Computed values

According to DFT-r2SCAN, the (100) surface plane of orthorhombic MgIn2SnN4 (Pmn21) has a γ_surf of 1.65 J m⁻².
At the DFT (LDA) level, the (110) surface plane of tetragonal Ba2IrAuGe (P4/nmm) (film 8.7 angstroms in thickness) (remark: doubtful: it includes the strain energy of another functional's geometry) shows a γ_surf of 0.86 J m⁻².
According to DFT-r2SCAN, the (110) surface plane of orthorhombic Ti2B3 (Cmcm) (top layer Ti, then Ti and B) has a γ_surf of 3.80 J m⁻².
At the DFT-r2SCAN level, the (02-21) surface plane of rhombohedral perovskite LaGaO3 shows a γ_surf of 1.33 J m⁻².
At the DFT-r2SCAN level, the (001) surface plane of triclinic Ag23PbHgO4(PO4)7 (P1) (remark: may be polar) shows a γ_surf of 0.47 J m⁻².
According to DFT-r2SCAN, the (0001) surface plane of hexagonal SrRh6Si4 (P-6m2) has a γ_surf of 1.99 J m⁻².
At the DFT-r2SCAN level, the (210) surface plane of monoclinic NiPt3Si4 (P21/m) (spin polarisation off) shows a γ_surf of 1.42 J m⁻².
According to r2SCAN+rVV10, the (0001) surface plane of hexagonal KAcS2 (P63/mmc) has a γ_surf of 0.53 J m⁻².
According to DFT-PBEsol, the (010) surface plane of orthorhombic WHg2TlF6 (Immm) (film 7.8 angstroms in thickness) has a γ_surf of 0.05 J m⁻².
According to r2SCAN+U, the (24-1) surface plane of monoclinic Hg2WO4 (C2/c) has a γ_surf of 0.33 J m⁻².
At the DFT-r2SCAN level, the (211) surface of KBaSnTaO6 (F-43m) shows a γ_surf of 1.49 J m⁻².
At the r2SCAN+rVV10 level, the (110) surface plane of tetragonal Hf4ZrCo5 (P4/mmm) (film 8.8 angstroms in thickness) (remark: doubtful: it includes the strain energy of another functional's geometry) shows a γ_surf of 2.42 J m⁻².